Simulation summary

S2SnSr2Te2 (P21/m, #11), holes / r2SCAN+SOC (remark: The undoped crystal's own electrons and holes change the coefficient by 10 μV/K or more up to 10¹⁸ per cm³ at 600 K and up to 10¹⁹ at 900 K, and the second set's often at heavier doping and lower temperature too. Those values, of which some even have their sign reversed, hang on the gap, and on giving electrons and holes the same relaxation time. r2SCAN usually makes a gap too narrow. HSE06 gives these bands a gap of 0.87 eV) / thermopower at 600 K for a doping level of 1e+18 cm⁻³: 413 μV/K / thermopower at 600 K for a doping level of 1e+19 cm⁻³: 318 μV/K / thermopower at 600 K for a doping level of 1e+20 cm⁻³: 146 μV/K / thermopower at 600 K for a doping level of 1e+21 cm⁻³: 36 μV/K
Ca3In2P4 (Pnnm), electrons / r2SCAN+SOC / thermopower at 600 K for a doping level of 1e+18 cm⁻³: -567 μV/K / thermopower at 600 K for a doping level of 1e+19 cm⁻³: -370 μV/K / thermopower at 600 K for a doping level of 1e+20 cm⁻³: -184 μV/K / thermopower at 600 K for a doping level of 1e+21 cm⁻³: -44 μV/K
YMgAl (P-62m), electrons / r2SCAN+SOC (remark: The undoped crystal's own electrons and holes change the coefficient by 10 μV/K or more up to 10²¹ per cm³ at 300 K, up to 10²¹ at 600 K and up to 10²¹ at 900 K, and the second set's often at heavier doping and lower temperature too. Those values hang on the overlap, and on giving electrons and holes the same relaxation time. r2SCAN can close a real gap. HSE06 gives these bands no gap) / thermopower at 600 K for a doping level of 1e+18 cm⁻³: -26 μV/K / thermopower at 600 K for a doping level of 1e+19 cm⁻³: -27 μV/K / thermopower at 600 K for a doping level of 1e+20 cm⁻³: -29 μV/K / thermopower at 600 K for a doping level of 1e+21 cm⁻³: -38 μV/K
ScMo2O7F (P2/c), holes / r2SCAN+SOC / thermopower at 600 K for a doping level of 1e+18 cm⁻³: 741 μV/K / thermopower at 600 K for a doping level of 1e+19 cm⁻³: 543 μV/K / thermopower at 600 K for a doping level of 1e+20 cm⁻³: 346 μV/K / thermopower at 600 K for a doping level of 1e+21 cm⁻³: 161 μV/K
kravtsovite (Ag2PdS), holes / HSE06+SOC / thermopower at 600 K for a doping level of 1e+18 cm⁻³: 2 μV/K / thermopower at 600 K for a doping level of 1e+19 cm⁻³: 2 μV/K / thermopower at 600 K for a doping level of 1e+20 cm⁻³: 3 μV/K / thermopower at 600 K for a doping level of 1e+21 cm⁻³: 12 μV/K
Al2AsSb (I-42d, #122), electrons in the conduction band / HSE06+SOC / thermopower at 600 K for a doping level of 1e+18 cm⁻³: -566 μV/K / thermopower at 600 K for a doping level of 1e+19 cm⁻³: -369 μV/K / thermopower at 600 K for a doping level of 1e+20 cm⁻³: -184 μV/K / thermopower at 600 K for a doping level of 1e+21 cm⁻³: -64 μV/K
Sb2Te5 (C2/m, #12), electrons in the conduction band / r2SCAN+SOC (remark: The undoped crystal's own electrons and holes change the coefficient by 10 μV/K or more up to 10¹⁹ per cm³ at 600 K and up to 10¹⁹ at 900 K, and the second set's often at heavier doping and lower temperature too. Those values hang on the gap, and on giving electrons and holes the same relaxation time. r2SCAN usually makes a gap too narrow. HSE06 gives these bands a gap of 0.49 eV) / thermopower at 600 K for a doping level of 1e+18 cm⁻³: -214 μV/K / thermopower at 600 K for a doping level of 1e+19 cm⁻³: -267 μV/K / thermopower at 600 K for a doping level of 1e+20 cm⁻³: -131 μV/K
Sn(NH2)2F2 (C2/m), holes / HSE06+SOC / thermopower at 600 K for a doping level of 1e+18 cm⁻³: 748 μV/K / thermopower at 600 K for a doping level of 1e+19 cm⁻³: 550 μV/K / thermopower at 600 K for a doping level of 1e+20 cm⁻³: 352 μV/K / thermopower at 600 K for a doping level of 1e+21 cm⁻³: 152 μV/K
alpha-AlLiO2, holes / HSE06+SOC / thermopower at 600 K for a doping level of 1e+18 cm⁻³: 803 μV/K / thermopower at 600 K for a doping level of 1e+19 cm⁻³: 605 μV/K / thermopower at 600 K for a doping level of 1e+20 cm⁻³: 407 μV/K / thermopower at 600 K for a doping level of 1e+21 cm⁻³: 216 μV/K
F6NaSb (Fm-3m, #225), electrons in the conduction band / r2SCAN+SOC / thermopower at 600 K for a doping level of 1e+18 cm⁻³: -568 μV/K / thermopower at 600 K for a doping level of 1e+19 cm⁻³: -371 μV/K / thermopower at 600 K for a doping level of 1e+20 cm⁻³: -184 μV/K / thermopower at 600 K for a doping level of 1e+21 cm⁻³: -54 μV/K
rhombohedral pyrochlore La3O14Sb3Zn2, holes / r2SCAN+SOC / thermopower at 600 K for a doping level of 1e+18 cm⁻³: 735 μV/K / thermopower at 600 K for a doping level of 1e+19 cm⁻³: 537 μV/K / thermopower at 600 K for a doping level of 1e+20 cm⁻³: 340 μV/K / thermopower at 600 K for a doping level of 1e+21 cm⁻³: 153 μV/K
AgCaF6In (P42nm, #102), holes / r2SCAN+SOC (remark: The holes are so heavy that they may hop rather than move in bands, which the calculation assumes) / thermopower at 600 K for a doping level of 1e+18 cm⁻³: 823 μV/K / thermopower at 600 K for a doping level of 1e+19 cm⁻³: 625 μV/K / thermopower at 600 K for a doping level of 1e+20 cm⁻³: 426 μV/K / thermopower at 600 K for a doping level of 1e+21 cm⁻³: 222 μV/K